{"formula": "Ba₂CaCu₂", "sg": "P4/mbm", "xc": "r2SCAN meta-GGA", "unscreened Drude plasma energy [eV]": 2.39, "ħω of the lowest plasmon [eV]": 6.84, "plasmonic figure of merit −ε′/ε″ at 633 nm": 0.73, "percentage of solar radiation absorbed by an opaque slab [%]": 39, "light transmittance τv of a 10 nm layer [%]": 46, "hyperbolic window width [eV]": 0.00}
{"formula": "CrCo₇", "sg": "P6̄m2", "xc": "r²SCAN+SOC", "orbital contribution to the Cr magnetic moment with spins oriented along the c axis [μ_B]": -0.006}
{"formula": "Sr₆N₃Cl₂F", "sg": "P3̄m1", "xc": "r2SCAN meta-GGA", "band gap Eg neglecting spin-orbit coupling (r2SCAN) [eV]": 2.16}
{"formula": "AgGaAl2", "sg": "R-3m", "xc": "r2SCAN meta-GGA", "Ag 4d orbital occupancy per atom": 9.7, "Ag 4d-band center vs. EF (occupied states) [eV]": -5.90, "Ga 4s orbital occupancy per atom": 1.1, "Ga 4s-band center vs. EF (occupied states) [eV]": -5.97, "Ga 4p orbital occupancy per atom": 2.0, "Ga 4p-band center vs. EF (occupied states) [eV]": -4.53}
{"formula": "CuTaVS₄", "sg": "Imma", "xc": "r2SCAN meta-GGA", "ρλ along the worst axis [×10⁻¹⁶ Ω m²]": 125}
{"formula": "Ge₄SPoTe₂", "sg": "Fmm2", "xc": "r2SCAN meta-GGA", "lattice parameter a [Å]": 8.177, "length of lattice vector b [Å]": 11.86, "c lattice constant [Å]": 8.979, "mass density [g/cm³]": 6.000, "average distance from each atom to its closest neighbor [Å]": 2.653, "⟨dNN⟩ for Ge [Å]": 2.582}
{"formula": "Hf3NiRu2GaAl2", "sg": "Amm2", "xc": "r2SCAN meta-GGA", "Ga 4s orbital occupancy per atom": 1.1, "Ga 4s-band center vs. EF (occupied states) [eV]": -6.98, "Ga 4p orbital occupancy per atom": 2.4, "Ga 4p-band center vs. EF (occupied states) [eV]": -3.15, "Al 3p orbital occupancy per atom": 2.3, "Al 3p-band center vs. EF (occupied states) [eV]": -3.15}
{"formula": "CaCoTe2O8", "sg": "Cmmm", "xc": "r²SCAN+U", "modulus of elasticity in shear [GPa]": 60.5, "E [GPa]": 158, "Poisson's ratio": 0.31, "mass density [g/cm³]": 5.44, "B [GPa]": 122, "Ranganathan–Ostoja-Starzewski anisotropy index": 4.1}
{"formula": "SrLaRh", "sg": "R3̄m", "xc": "r²SCAN+rVV10", "PDOS(EF) of strontium 4d orbitals per eV per atom of Sr": 0.40, "PDOS(EF) of lanthanum 5d orbitals per eV per atom of La": 0.54, "PDOS(EF) of lanthanum 4f orbitals per eV per atom of La": 0.033, "PDOS(EF) of rhodium 4d orbitals per eV per atom of Rh": 0.088}
{"formula": "ZnFe₂F₆", "sg": "P2₁/c", "xc": "HSE06 hybrid DFT", "theoretical smallest direct band-gap energy Eg,dir [eV]": 3.29}
{"formula": "La₃NiAu₃", "sg": "Imm2", "xc": "r2SCAN meta-GGA", "atomic volume [Å3/atom]": 25.4}
{"formula": "ZrCoGe", "sg": "Pnma", "xc": "r2SCAN meta-GGA", "average spin moment per Co atom including induced moments [μ_B]": 1.13}
{"formula": "Na₂SrAsH", "sg": "P4/mmm", "xc": "r2SCAN meta-GGA", "E_hull [meV atom⁻¹]": 60, "atomisation energy per atom [eV per atom]": 2.53, "mass density [g/cm³]": 3.28}
{"formula": "AuPt₂Sn", "sg": "P4/mmm", "xc": "optB88-vdW", "frequency of the lowest Γ-point optical mode (negative values denote imaginary frequencies) [cm⁻¹]": 53.55}
{"formula": "Cu₂ZrSeS₂", "sg": "C2/m", "case": "conduction electrons", "xc": "r²SCAN+SOC", "remark": "The undoped crystal's own electrons and holes change the coefficient by 10 μV/K or more up to 10¹⁸ per cm³ at 600 K and up to 10¹⁹ at 900 K, and the second set's often at heavier doping and lower temperature too. Those values hang on the gap, and on giving electrons and holes the same relaxation time. r2SCAN usually makes a gap too narrow. HSE06 gives these bands a gap of 1.23 eV", "maximum S²σ/τ at 300 K [×10¹⁰ W/(m K² s)]": 6.9, "maximum S²σ/τ at 600 K [×10¹⁰ W/(m K² s)]": 16, "maximum S²σ/τ at 900 K [×10¹⁰ W/(m K² s)]": 21}
{"formula": "LiRh6Si4", "sg": "P-6m2", "xc": "GGA-PBEsol", "compression modulus [GPa]": 206}
{"formula": "Rb₂KTeH", "sg": "P4/mmm", "case": "point defect Bi_Te, 1 out of 8", "xc": "GGA-PBEsol", "ΔE_sub [eV]": 2.51}
{"formula": "K4CeTb3S8", "sg": "R-3m", "xc": "r²SCAN+rVV10", "total magnetization excluding the 4f moments of terbium [μB per formula unit]": 1, "magnetization excluding the Tb 4f moments [T]": 0.028}
{"formula": "In₀.₂₅Al₀.₁₈₇₅Ga₀.₅₆₂₅As/GaAsSb (Sb fraction 0.25), coherently strained to (001)-oriented GaAs", "xc": "HSE06+SOC", "conduction band discontinuity ΔEc (positive if higher in GaAs₀.₇₅Sb₀.₂₅) [eV]": 0.0627, "valence band discontinuity ΔEv (positive if higher in In₀.₂₅Al₀.₁₈₇₅Ga₀.₅₆₂₅As) [eV]": -0.386, "theoretical band gap of In₀.₂₅Al₀.₁₈₇₅Ga₀.₅₆₂₅As [eV]": 1.26, "theoretical band gap of GaAs₀.₇₅Sb₀.₂₅ [eV]": 0.941}
{"formula": "GaAl3O6", "sg": "Cm", "xc": "r2SCAN meta-GGA", "mass density [g/cm³]": 4.26, "E_compound − E_competing phases [meV atom⁻¹]": 17, "atomisation energy per atom [eV per atom]": 6.05}
{"formula": "Ba₆ZrO₈ (111)", "sg": "Fm3̄m", "case": "terminated by a half layer of Ba, with O beneath", "xc": "r2SCAN meta-GGA", "change in distance of the outermost Ba atoms from the slab midplane on relaxation [Å]": -0.27}
{"formula": "Sr₂CaNP", "sg": "Imma", "xc": "BLYP+D3", "atomic volume [Å3/atom]": 24.3}
{"formula": "CoFeCrO₄", "sg": "P4₁22", "xc": "r²SCAN+U", "E_hull [meV atom⁻¹]": 8, "mass density [g/cm³]": 5.17}
{"formula": "rhodium(001) coating on Ta-terminated tantalum nitride (0001) (tungsten carbide structure)", "xc": "r²SCAN+rVV10", "interfacial distance [Å]": 2.12}